| compound | space group | functional | remark | result |
|---|---|---|---|---|
| Ba₃O₉RuTi₂ | P4/mmm, no. 123 | SevenNet-0 (machine-learned potential) | - | unit cell volume (15 atoms) 198.4 Å³ |
| CrMn₃Te₄ | P3̄m1, no. 164 | SevenNet-0 (machine-learned potential) | not the ground state | volume of the unit cell 181.2 Å³; number of formula units Z 1 |
| Cu₂I₄Zn | Fmm2, no. 42 | MACE-MPA-0+D3(BJ) (machine-learned potential) | - | unit cell volume (Z = 4) 843.7 Å³ |
| CdSnN₂ (cadmium tin nitride) | I4̄2d, no. 122 | r2SCAN meta-GGA | - | conventional cell volume 249.6 Å³; number of formula units Z 4 |
| SrCa4CdTe6 | C2/m | HSE06 hybrid DFT | - | volume of the unit cell 783.4 Å³; number of atoms in the cell 24 |
| Pb5SSeTe3 | R3m | MACE-MPA-0 (machine-learned potential) | doubtful: it relaxed to a cell whose proportions differ from the given one's by over 8% | unit cell volume (hexagonal axes, 30 atoms) 1280 Å³; volume per atom 42.67 Å³ |
| GeHf₃ | P4₂/n, no. 86 | r²SCAN+rVV10 | - | cell volume 641.3 Å³; number of formula units Z 8; volume per atom 20.04 Å³ |
| Pt5InGe | P4/mmm | HSE06 hybrid DFT | - | volume of the unit cell 113.8 Å³; number of formula units Z 1 |
| Bi₂O₆S | C2/c, no. 15 | MACE-MPA-0+D3(BJ) (machine-learned potential) | - | unit cell volume 462.7 Å³; number of formula units Z 4; volume per atom 12.85 Å³ |
| C₈Cl₅Pr₈ | P2₁/c, no. 14 | r2SCAN meta-GGA | - | unit-cell volume 870.7 Å³; number of atoms in the cell 42 |
| F₈SrY₂ | C2/m, no. 12 | PET-MAD-S 1.6 (machine-learned potential) | - | unit cell volume (Z = 2) 290.7 Å³; volume per atom 13.21 Å³ |
| AlGePS | P3m1, no. 156 | PET-OMat-S+D3(BJ) (machine-learned potential) | - | unit cell volume (Z = 1) 84.07 Å³ |